Calculated properties

Task: estimate the r²SCAN+rVV10 result for ZrF4 [I4/mmm, No. 139].
Answer: exfoliation energy 40.6 meV/Å² and E_exf (no vdW term) 26.77 meV/Å²

Task: estimate the r²SCAN+rVV10 result for Nb5Se8 [C2/m, No. 12].
Answer: exfoliation energy 27.5 meV/Å², E_exf per atom 44 meV/atom, density of states D(E_F) of the free-standing layer 0.35 per eV per atom, Φ_monolayer 5.72 eV and layer thickness between outermost atomic planes 10.07 angstrom

Task: estimate the r²SCAN+rVV10 result for Gd2CCl2 [P-3m1, No. 164].
Answer: exfoliation energy 14.1 meV/Å², E_exf per atom 34 meV/atom, monolayer E_vac − E_VBM 5.95 eV, single-layer electron affinity 4.87 eV and layer thickness between outermost atomic planes 6.25 angstrom

Q: What does r²SCAN+rVV10 give for RaPbF4 [P4/nmm]?
A: The exfoliation energy is 21.0 meV/Å², the E_exf per atom is 36 meV/atom and the monolayer E_vac − E_VBM is 5.91 eV.

Q: What does r²SCAN+rVV10 give for NaAg2OsBr8 [P2/m, No. 10]?
A: The exfoliation energy is 14.8 meV/Å², the E_exf per atom is 68 meV/atom and the monolayer E_vac − E_VBM is 6.39 eV.

Q: What does r²SCAN+rVV10 give for Bi2Te3 [Fmm2, No. 42]?
A: The exfoliation energy is 16.8 meV/Å², the E_exf per atom is 55 meV/atom and the exfoliation energy from a more stable stacking is 18.5 meV/Å².

Task: estimate the r²SCAN+rVV10 result for NbS2 [R3m, No. 160].
Answer: exfoliation energy 22.1 meV/Å², E_exf per atom 71 meV/atom, monolayer E_vac − E_VBM 6.33 eV and single-layer electron affinity 6.05 eV

Q: What does r²SCAN+rVV10 give for InSiTe [R-3m, No. 166]?
A: The exfoliation energy is 16.4 meV/Å², the E_exf per atom is 40 meV/atom, the monolayer E_vac − E_VBM is 5.42 eV and the single-layer electron affinity is 4.22 eV.

Q: What does r²SCAN+rVV10 give for CH4LiN3 [P21/c, No. 14]?
A: The exfoliation energy is 28.1 meV/Å², the E_exf per atom is 31 meV/atom, the monolayer E_vac − E_VBM is 4.37 eV and the single-layer electron affinity is 0.59 eV.

Q: What does r²SCAN+rVV10 give for MnGeSe4 [P2/m, No. 10]?
A: The exfoliation energy is 18.6 meV/Å², the E_exf per atom is 69 meV/atom, the exfoliation energy from a more stable stacking is 20.2 meV/Å², the density of states D(E_F) of the free-standing layer is 0.18 per eV per atom and the Φ_monolayer is 5.75 eV.

Q: What does r²SCAN+rVV10 give for TlBr [Cmcm, No. 63]?
A: The exfoliation energy is 22.7 meV/Å², the E_exf per atom is 121 meV/atom, the monolayer E_vac − E_VBM is 5.51 eV and the single-layer electron affinity is 2.06 eV.

Q: What does r²SCAN+U+rVV10 give for cobalt talc (Co3Si4O10(OH)2) [P-1, No. 2]?
A: The exfoliation energy is 15.8 meV/Å² and the E_exf (no vdW term) is 2.6 meV/Å².

Task: estimate the r²SCAN+rVV10 result for C10H12CdN4O4 [P-1, No. 2].
Answer: exfoliation energy 11.5 meV/Å², E_exf per atom 19 meV/atom, monolayer E_vac − E_VBM 5.68 eV, single-layer electron affinity 1.41 eV and layer thickness between outermost atomic planes 7.99 angstrom

Q: What does r²SCAN+rVV10 give for ordered TlIn0.5Al0.5S2 [Pmn21, No. 31]?
A: The exfoliation energy is 14.8 meV/Å², the E_exf per atom is 44 meV/atom and the exfoliation energy from a more stable stacking is 23.0 meV/Å².

Task: estimate the r²SCAN+rVV10 result for AcBrClF [R3m, No. 160].
Answer: exfoliation energy 11.3 meV/Å², E_exf per atom 46 meV/atom, vacuum level difference between the two sides of the monolayer 0.23 eV and layer thickness between outermost atomic planes 3.79 angstrom

Q: What does r²SCAN+rVV10 give for C8H7BF3K [Pca21, No. 29]?
A: The exfoliation energy is 11.7 meV/Å², the E_exf per atom is 7 meV/atom, the monolayer E_vac − E_VBM is 5.41 eV, the single-layer electron affinity is 1.99 eV and the layer thickness between outermost atomic planes is 18.40 angstrom.